Q: What does r2SCAN meta-GGA give for a substitutional Ni impurity at the Cu site (Ni_{Cu}) in Zr2CuTe4 (I41/amd) (1 out of 4)?
A: The density of states within about 0.4 eV of the Fermi level is 0.484 states/eV per atom.